Calculated properties

DFT (r2SCAN) gives Fe2TiS4 [I-42m] a magnetic moment of 0.00 μB per formula unit. r²SCAN+rVV10 gives Na2TeI6 [P-31c] a magnetic moment of 0.00 μB per formula unit.